DFT results

GGA-PBEsol predicts that LaGaO3 [P63/mmc] (remark: without LO-TO splitting) has an ω_max(Γ) of 736 cm-1.
r²SCAN predicts that ScHf2Al9 [P4/mmm] has a G-modulus of 75.6 GPa, a modulus of elasticity of 184 GPa, a negative ratio of transverse to axial strain of 0.21, a density ρ of 5.30 g/cc, a bulk modulus (K) of 107 GPa and a Ranganathan–Ostoja-Starzewski anisotropy index of 0.03.
r²SCAN gives BaCaGeO4 [P21/m] an atomic volume of 16.1 A^3/atom.
r2SCAN+rVV10 gives the VS2Cl2 bilayer a kn of 46.4 GPa/nm, an interlayer shear force constant per unit area of 10.3 GPa/nm and an interlayer distance between facing atomic planes of 2.35 Å.
the study of adsorption in HSE06+D4 (starting from r2SCAN's structures) predicts that the VMo (111) surface [Cmmm] has a CO adsorption energy (HSE06+D4) of -2.72 eV.
WC predicts that ordered Ba0.5Sr0.5PtPb3 [Amm2] has a density of states within about 0.2 eV of the Fermi energy of 0.431 states/eV per atom.
r²SCAN predicts that Cr2CoB2 [P4/mbm] has a free-carrier plasma frequency of 2.85 eV, an rms band velocity at the Fermi level of 2.44 ×10⁵ m/s, an electrical resistivity times electron MFP of 16.9 ×10⁻¹⁶ Ω m², a plasma frequency along the direction where it is lowest of 2.67 eV, a maximum Drude plasma frequency of 3.18 eV and a product of resistivity and electron mean free path along the most favourable axis of 13.6 ×10⁻¹⁶ Ω m².
r2SCAN+U predicts that Co3O2F4 [P21/c] has a magnetic moment per atom of 0.00 μ_B/atom.